Computed values

DFT-r2SCAN run on yavapaiite-type BaGe(PO4)2 finished: vibrational entropy (50 K) = 16 J/(mol K), vibrational entropy (100 K) = 52 J/(mol K), vibrational entropy (200 K) = 130 J/(mol K), vibrational entropy (298 K) = 199 J/(mol K), vibrational entropy (600 K) = 359 J/(mol K), vibrational entropy (1000 K) = 497 J/(mol K)
DFT-r2SCAN run on LiZnPS4 (space group I-4) finished: vibrational entropy (50 K) = 18.9 J/(mol K), vibrational entropy (100 K) = 56.7 J/(mol K), vibrational entropy (200 K) = 126.7 J/(mol K), vibrational entropy (298 K) = 181.3 J/(mol K), vibrational entropy (600 K) = 292.6 J/(mol K), vibrational entropy (1000 K) = 379.4 J/(mol K)
DFT-r2SCAN run on NaLi3Si6 (space group Pnma) finished: vibrational entropy (50 K) = 11 J/(mol K), vibrational entropy (100 K) = 51 J/(mol K), vibrational entropy (200 K) = 147 J/(mol K), vibrational entropy (298 K) = 226 J/(mol K), vibrational entropy (600 K) = 386 J/(mol K), vibrational entropy (1000 K) = 510 J/(mol K)
DFT-r2SCAN run on NaCdVO4 (space group Cmcm) finished: vibrational entropy (50 K) = 14.7 J/(mol K), vibrational entropy (100 K) = 49.7 J/(mol K), vibrational entropy (200 K) = 114.1 J/(mol K), vibrational entropy (298 K) = 164.5 J/(mol K), vibrational entropy (600 K) = 269.5 J/(mol K), vibrational entropy (1000 K) = 354.2 J/(mol K)
DFT-r2SCAN run on W2Co21B6 (space group Fm-3m) finished: vibrational entropy (50 K) = 26 J/(mol K), vibrational entropy (100 K) = 142 J/(mol K), vibrational entropy (200 K) = 418 J/(mol K), vibrational entropy (298 K) = 641 J/(mol K), vibrational entropy (600 K) = 1099 J/(mol K), vibrational entropy (1000 K) = 1456 J/(mol K)
DFT-r2SCAN run on Cs2SnGe3O9 (space group P6_3/m) finished: vibrational entropy (50 K) = 44 J/(mol K), vibrational entropy (100 K) = 120 J/(mol K), vibrational entropy (200 K) = 255 J/(mol K), vibrational entropy (298 K) = 358 J/(mol K), vibrational entropy (600 K) = 582 J/(mol K), vibrational entropy (1000 K) = 762 J/(mol K)
DFT-r2SCAN run on Na2BaSi2O6 (space group P2_1) finished: vibrational entropy (50 K) = 20 J/(mol K), vibrational entropy (100 K) = 65 J/(mol K), vibrational entropy (200 K) = 154 J/(mol K), vibrational entropy (298 K) = 227 J/(mol K), vibrational entropy (600 K) = 383 J/(mol K), vibrational entropy (1000 K) = 514 J/(mol K)
r2SCAN+rVV10 run on SrThP2S8 (space group P4_2/mbc) finished: vibrational entropy (50 K) = 42 J/(mol K), vibrational entropy (100 K) = 118 J/(mol K), vibrational entropy (200 K) = 248 J/(mol K), vibrational entropy (298 K) = 344 J/(mol K), vibrational entropy (600 K) = 538 J/(mol K), vibrational entropy (1000 K) = 686 J/(mol K)
DFT-r2SCAN run on Li5NBr2 (space group Immm) finished: vibrational entropy (50 K) = 23.2 J/(mol K), vibrational entropy (100 K) = 66.4 J/(mol K), vibrational entropy (200 K) = 143.2 J/(mol K), vibrational entropy (298 K) = 204.0 J/(mol K), vibrational entropy (600 K) = 328.8 J/(mol K), vibrational entropy (1000 K) = 427.2 J/(mol K)
r2SCAN+rVV10 run on VP2S6 (space group P1) finished: vibrational entropy (50 K) = 18.0 J/(mol K), vibrational entropy (100 K) = 62.1 J/(mol K), vibrational entropy (200 K) = 152.1 J/(mol K), vibrational entropy (298 K) = 222.3 J/(mol K), vibrational entropy (600 K) = 364.5 J/(mol K), vibrational entropy (1000 K) = 476.1 J/(mol K)
r2SCAN+rVV10 run on Pb3Bi2S6 (space group C2/m) finished: vibrational entropy (50 K) = 90 J/(mol K), vibrational entropy (100 K) = 201 J/(mol K), vibrational entropy (200 K) = 360 J/(mol K), vibrational entropy (298 K) = 463 J/(mol K), vibrational entropy (600 K) = 650 J/(mol K), vibrational entropy (1000 K) = 790 J/(mol K)
r2SCAN+U run on MoPO4 (space group Cmcm) finished: vibrational entropy (50 K) = 3.6 J/(mol K), vibrational entropy (100 K) = 18.6 J/(mol K), vibrational entropy (200 K) = 55.2 J/(mol K), vibrational entropy (298 K) = 88.8 J/(mol K), vibrational entropy (600 K) = 169.2 J/(mol K), vibrational entropy (1000 K) = 238.2 J/(mol K)
DFT-r2SCAN run on Cs2NaAgF6 (space group Fm-3m) finished: vibrational entropy (50 K) = 39 J/(mol K), vibrational entropy (100 K) = 115 J/(mol K), vibrational entropy (200 K) = 240 J/(mol K), vibrational entropy (298 K) = 328 J/(mol K), vibrational entropy (600 K) = 494 J/(mol K), vibrational entropy (1000 K) = 619 J/(mol K)
DFT-r2SCAN run on Fe5B3 (space group I4/mcm) finished: vibrational entropy (50 K) = 3.2 J/(mol K), vibrational entropy (100 K) = 24.8 J/(mol K), vibrational entropy (200 K) = 86.4 J/(mol K), vibrational entropy (298 K) = 142.4 J/(mol K), vibrational entropy (600 K) = 263.2 J/(mol K), vibrational entropy (1000 K) = 360.8 J/(mol K)
DFT-r2SCAN run on K2EuF6 (space group Immm) finished: vibrational entropy (50 K) = 21.6 J/(mol K), vibrational entropy (100 K) = 77.4 J/(mol K), vibrational entropy (200 K) = 182.7 J/(mol K), vibrational entropy (298 K) = 260.1 J/(mol K), vibrational entropy (600 K) = 408.6 J/(mol K), vibrational entropy (1000 K) = 522.0 J/(mol K)
DFT-r2SCAN run on Ba2RhO4 (space group I4_1/acd) finished: vibrational entropy (50 K) = 16.8 J/(mol K), vibrational entropy (100 K) = 56.7 J/(mol K), vibrational entropy (200 K) = 130.9 J/(mol K), vibrational entropy (298 K) = 187.6 J/(mol K), vibrational entropy (600 K) = 300.3 J/(mol K), vibrational entropy (1000 K) = 387.1 J/(mol K)
r2SCAN+rVV10 run on Mg3HgSe4 (space group Pmn2_1) finished: vibrational entropy (50 K) = 52.0 J/(mol K), vibrational entropy (100 K) = 118.4 J/(mol K), vibrational entropy (200 K) = 222.4 J/(mol K), vibrational entropy (298 K) = 294.4 J/(mol K), vibrational entropy (600 K) = 428.0 J/(mol K), vibrational entropy (1000 K) = 528.8 J/(mol K)
DFT-r2SCAN run on AgH3C5O3S (space group P-1) finished: vibrational entropy (50 K) = 29 J/(mol K), vibrational entropy (100 K) = 65 J/(mol K), vibrational entropy (200 K) = 127 J/(mol K), vibrational entropy (298 K) = 181 J/(mol K), vibrational entropy (600 K) = 313 J/(mol K), vibrational entropy (1000 K) = 442 J/(mol K)
r2SCAN+rVV10 run on Sr3SbN (space group P6_3/mmc) finished: vibrational entropy (50 K) = 29.5 J/(mol K), vibrational entropy (100 K) = 76.5 J/(mol K), vibrational entropy (200 K) = 143.5 J/(mol K), vibrational entropy (298 K) = 188.5 J/(mol K), vibrational entropy (600 K) = 272.0 J/(mol K), vibrational entropy (1000 K) = 335.0 J/(mol K)
DFT-r2SCAN run on BaGe2F6 (space group C2/c) finished: vibrational entropy (50 K) = 41.4 J/(mol K), vibrational entropy (100 K) = 107.1 J/(mol K), vibrational entropy (200 K) = 210.6 J/(mol K), vibrational entropy (298 K) = 285.3 J/(mol K), vibrational entropy (600 K) = 431.1 J/(mol K), vibrational entropy (1000 K) = 543.6 J/(mol K)
DFT-r2SCAN run on Ti4CN3 (space group Pm-3m) finished: vibrational entropy (50 K) = 1.6 J/(mol K), vibrational entropy (100 K) = 16.0 J/(mol K), vibrational entropy (200 K) = 64.8 J/(mol K), vibrational entropy (298 K) = 114.4 J/(mol K), vibrational entropy (600 K) = 230.4 J/(mol K), vibrational entropy (1000 K) = 327.2 J/(mol K)
r2SCAN+rVV10 run on chalcopyrite-ordered Ga2SbAs finished: vibrational entropy (50 K) = 18.0 J/(mol K), vibrational entropy (100 K) = 50.4 J/(mol K), vibrational entropy (200 K) = 103.6 J/(mol K), vibrational entropy (298 K) = 140.0 J/(mol K), vibrational entropy (600 K) = 207.6 J/(mol K), vibrational entropy (1000 K) = 258.0 J/(mol K)
r2SCAN+U run on K2MnF6 (space group P6_3mc) finished: vibrational entropy (50 K) = 27.9 J/(mol K), vibrational entropy (100 K) = 83.7 J/(mol K), vibrational entropy (200 K) = 176.4 J/(mol K), vibrational entropy (298 K) = 246.6 J/(mol K), vibrational entropy (600 K) = 387.9 J/(mol K), vibrational entropy (1000 K) = 499.5 J/(mol K)
r2SCAN+U run on Cs2TlFeF6 (space group Fm-3m) finished: vibrational entropy (50 K) = 85 J/(mol K), vibrational entropy (100 K) = 178 J/(mol K), vibrational entropy (200 K) = 306 J/(mol K), vibrational entropy (298 K) = 394 J/(mol K), vibrational entropy (600 K) = 559 J/(mol K), vibrational entropy (1000 K) = 685 J/(mol K)